First-principles data

Q: What does r2SCAN+U give for BiCrWO6 (P42nm)?
A: The mean onsite force constant of the bismuth atoms is 202 N/m, the mean onsite force constant of the chromium atoms is 287 N/m, the mean onsite force constant of the tungsten atoms is 577 N/m and the mean onsite force constant of the oxygen atoms is 206 N/m.

Q: What does r²SCAN give for Tb2Cu(SO4)2(TeO3)2 (P-1)?
A: The mean onsite force constant of the terbium atoms is 210 N/m, the mean onsite force constant of the copper atoms is 206 N/m, the mean onsite force constant of the tellurium atoms is 462 N/m, the mean onsite force constant of the sulfur atoms is 1230 N/m and the mean onsite force constant of the oxygen atoms is 301 N/m.

Q: What does r2SCAN+U give for FeAuO4 (I41md)?
A: The mean onsite force constant of the iron atoms is 238 N/m, the mean onsite force constant of the gold atoms is 656 N/m and the mean onsite force constant of the oxygen atoms is 223 N/m.

Q: What does r²SCAN give for hexagonal molybdenum monophosphide?
A: The mean onsite force constant of the molybdenum atoms is 317 N/m and the mean onsite force constant of the phosphorus atoms is 240 N/m.

Task: estimate the r²SCAN result for type-I clathrate elemental silicon.
Answer: mean onsite force constant of the silicon atoms 207 N/m

Q: What does r2SCAN+rVV10 give for SrAl2Te4 (I422)?
A: The mean onsite force constant of the strontium atoms is 40 N/m, the mean onsite force constant of the aluminum atoms is 136 N/m and the mean onsite force constant of the tellurium atoms is 99 N/m.

Q: What does r²SCAN give for half-Heusler ZrRuSb?
A: The mean onsite force constant of the zirconium atoms is 114 N/m, the mean onsite force constant of the ruthenium atoms is 135 N/m and the mean onsite force constant of the antimony atoms is 136 N/m.

Task: estimate the r2SCAN+rVV10 result for MgGeF4 (C2).
Answer: mean onsite force constant of the magnesium atoms 201 N/m, mean onsite force constant of the germanium atoms 221 N/m and mean onsite force constant of the fluorine atoms 121 N/m

Q: What does r²SCAN give for TiCoP (Pnma)?
A: The mean onsite force constant of the titanium atoms is 205 N/m, the mean onsite force constant of the cobalt atoms is 209 N/m and the mean onsite force constant of the phosphorus atoms is 258 N/m.

Task: estimate the r²SCAN result for half-Heusler ScPdSb (F-43m).
Answer: mean onsite force constant of the scandium atoms 117 N/m, mean onsite force constant of the palladium atoms 122 N/m and mean onsite force constant of the antimony atoms 147 N/m

Task: estimate the r2SCAN+U result for RbFeCl3 (C2/c).
Answer: mean onsite force constant of the rubidium atoms 15 N/m, mean onsite force constant of the iron atoms 100 N/m and mean onsite force constant of the chlorine atoms 58 N/m

Q: What does r²SCAN give for GaCrS3 (Pnma)?
A: The mean onsite force constant of the gallium atoms is 193 N/m, the mean onsite force constant of the chromium atoms is 188 N/m and the mean onsite force constant of the sulfur atoms is 154 N/m.

Q: What does r2SCAN+U give for La4FeGa3O12 (P-1)?
A: The mean onsite force constant of the lanthanum atoms is 182 N/m, the mean onsite force constant of the iron atoms is 260 N/m, the mean onsite force constant of the gallium atoms is 269 N/m and the mean onsite force constant of the oxygen atoms is 168 N/m.

Q: What does r2SCAN+U give for MnGaF5·2H2O (Imma)?
A: The mean onsite force constant of the manganese atoms is 160 N/m, the mean onsite force constant of the gallium atoms is 368 N/m, the mean onsite force constant of the oxygen atoms is 591 N/m, the mean onsite force constant of the hydrogen atoms is 279 N/m and the mean onsite force constant of the fluorine atoms is 125 N/m.

Task: estimate the r²SCAN result for CoNb4S8 (P63/mmc).
Answer: mean onsite force constant of the cobalt atoms 91 N/m, mean onsite force constant of the niobium atoms 276 N/m and mean onsite force constant of the sulfur atoms 177 N/m

Task: estimate the r2SCAN+U result for TlMnF4 (C2/c).
Answer: mean onsite force constant of the thallium atoms 32 N/m, mean onsite force constant of the manganese atoms 403 N/m and mean onsite force constant of the fluorine atoms 110 N/m

Task: estimate the r²SCAN result for La3MnInS7 (P63).
Answer: mean onsite force constant of the lanthanum atoms 108 N/m, mean onsite force constant of the manganese atoms 69 N/m, mean onsite force constant of the indium atoms 177 N/m and mean onsite force constant of the sulfur atoms 101 N/m

Q: What does r2SCAN+U give for NiRhTaO6 (P42nm)?
A: The mean onsite force constant of the nickel atoms is 210 N/m, the mean onsite force constant of the rhodium atoms is 586 N/m, the mean onsite force constant of the tantalum atoms is 292 N/m and the mean onsite force constant of the oxygen atoms is 222 N/m.

Q: What does r2SCAN+U give for tapiolite-(Mn) (manganese(II) tantalate)?
A: The mean onsite force constant of the manganese atoms is 136 N/m, the mean onsite force constant of the tantalum atoms is 447 N/m and the mean onsite force constant of the oxygen atoms is 222 N/m.

Q: What does r²SCAN give for Gd4Zr3O12 (P1)?
A: The mean onsite force constant of the gadolinium atoms is 240 N/m, the mean onsite force constant of the zirconium atoms is 316 N/m and the mean onsite force constant of the oxygen atoms is 179 N/m.

Q: What does r²SCAN give for B2 ScCd?
A: The mean onsite force constant of the scandium atoms is 83 N/m and the mean onsite force constant of the cadmium atoms is 62 N/m.

Task: estimate the r²SCAN result for SrGe2O5 (Cmce).
Answer: mean onsite force constant of the strontium atoms 88 N/m, mean onsite force constant of the germanium atoms 500 N/m and mean onsite force constant of the oxygen atoms 255 N/m

Task: estimate the r²SCAN result for barium aluminum borate difluoride (BaAl(BO3)F2) (P-62c).
Answer: mean onsite force constant of the barium atoms 89 N/m, mean onsite force constant of the aluminum atoms 411 N/m, mean onsite force constant of the boron atoms 650 N/m, mean onsite force constant of the oxygen atoms 372 N/m and mean onsite force constant of the fluorine atoms 109 N/m

Task: estimate the r2SCAN+U+rVV10 result for MnTiF6·6H2O (R-3).
Answer: mean onsite force constant of the manganese atoms 167 N/m, mean onsite force constant of the titanium atoms 509 N/m, mean onsite force constant of the oxygen atoms 589 N/m, mean onsite force constant of the hydrogen atoms 278 N/m and mean onsite force constant of the fluorine atoms 122 N/m

Q: What does r²SCAN give for RbTmO2 (R-3m)?
A: The mean onsite force constant of the rubidium atoms is 58 N/m, the mean onsite force constant of the thulium atoms is 238 N/m and the mean onsite force constant of the oxygen atoms is 136 N/m.

Task: estimate the r2SCAN+U result for Mn2ScInO6 (R3).
Answer: mean onsite force constant of the manganese atoms 284 N/m, mean onsite force constant of the scandium atoms 242 N/m, mean onsite force constant of the indium atoms 243 N/m and mean onsite force constant of the oxygen atoms 180 N/m

Q: What does r²SCAN give for Li2SnF6 (P42/mnm)?
A: The mean onsite force constant of the lithium atoms is 49 N/m, the mean onsite force constant of the tin atoms is 580 N/m and the mean onsite force constant of the fluorine atoms is 135 N/m.

Q: What does r2SCAN+U give for CsCr(CO3)2 (R-3)?
A: The mean onsite force constant of the cesium atoms is 38 N/m, the mean onsite force constant of the chromium atoms is 363 N/m, the mean onsite force constant of the carbon atoms is 872 N/m and the mean onsite force constant of the oxygen atoms is 406 N/m.

Q: What does r²SCAN give for Cs2KIrO6 (Fm-3m)?
A: The mean onsite force constant of the cesium atoms is 33 N/m, the mean onsite force constant of the potassium atoms is 56 N/m, the mean onsite force constant of the iridium atoms is 922 N/m and the mean onsite force constant of the oxygen atoms is 205 N/m.

Task: estimate the r2SCAN+rVV10 result for γ-gallium monoselenide.
Answer: mean onsite force constant of the gallium atoms 152 N/m and mean onsite force constant of the selenium atoms 134 N/m

Q: What does r2SCAN+U give for Cr(SO4)F (C2/c)?
A: The mean onsite force constant of the chromium atoms is 387 N/m, the mean onsite force constant of the sulfur atoms is 1229 N/m, the mean onsite force constant of the oxygen atoms is 390 N/m and the mean onsite force constant of the fluorine atoms is 153 N/m.

Q: What does r²SCAN give for Zn3P2S8 (P-4n2)?
A: The mean onsite force constant of the zinc atoms is 104 N/m, the mean onsite force constant of the phosphorus atoms is 369 N/m and the mean onsite force constant of the sulfur atoms is 166 N/m.